BaPb2Te3 (P-3m1), +0.5% biaxial strain in the (0001) plane by HSE => a 4.752 Å, cell length c 11.54 Å, density ρ 6.874 g/cm3, mean nearest-neighbour distance 3.324 Å, minimum first-shell coordination distance d_min of Pb 3.296 Å, distance from lead to the furthest atom in its first coordination sphere 3.297 Å